First-principles data

Within SCAN, trigonal In5GaN3As3 in P3m1 (at 20 gigapascals) is found to have a near-Fermi-level density of states (DOS, window half-width ≈ 0.4 eV) of 0.247 states/eV per atom.

rhombohedral strontium calcium yttrium telluride (Sr4CaY3Te8) in R-3m was studied in r2SCAN+rVV10, where its ρ × λ (worst axis) equals 33.5 ×10⁻¹⁶ Ω m².

Within r2SCAN+U, aeschynite-type YCrWO6 (absolute temperature 300 K) is found to have a median phonon mean free path for heat conduction of 66 nm, a median phonon group velocity (heat-carrying modes) of 3.3 km/s and a median lifetime of heat-carrying phonons of 18 ps.

Within r²SCAN, Ba2Pt3Sn4Ge in P-4m2 is found to have a CIELAB lightness of 79, a colour parameter a* of 0.00, a b* (CIELAB color) of 9 and a CIELAB chroma C* of 9.

orthorhombic CuTa2O6 (absolute temperature 600 K) was studied in r²SCAN, where its frequency at 50% cumulative lattice thermal conductivity equals 75 cm-1 and its frequency at 90% cumulative lattice thermal conductivity equals 140 cm-1.

monoclinic Li2Ga2SeTe3 in C2 was studied in PBEsol, where its polycrystalline transverse sound velocity equals 1.704 km/s and its Debye temperature (elastic) equals 187.5 K.

tetragonal lanthanum tin bismuth telluride (La4SnBi2Te) in I-4m2 was studied in r2SCAN+rVV10, where its Fermi-level density of states equals 0.16 per eV per atom.

Nb4Ga3 in P6/mmm (+0.5% uniaxial strain along [1-100]) was studied in PET-OMAD-S (machine-learned potential), where its atomic volume equals 16 A^3/atom.

Within HSE12s, cubic MgYCo4 intermetallic in F-43m is found to have a theoretical energy band gap of 0.0 eV.

An O vacancy in scheelite-type LaAsO4 (in the growth regime where the defect forms most readily) was studied in r2SCAN with HSE06 band edges (remark: further charges may be stable), where its formation energy for EF in the middle of the band gap equals 0.67 eV.

Within HSE06, hexagonal CaAl2O4 is found to have a theoretical energy band gap of 6.0 eV.

Within r²SCAN, tetragonal Zn3Al intermetallic in P4/mmm is found to have a reflectance (λ = 450 nm) of 81 %, a reflectance (λ = 550 nm) of 75 %, a reflectance (λ = 633 nm) of 86 % and a reflectance (λ = 650 nm) of 89 %.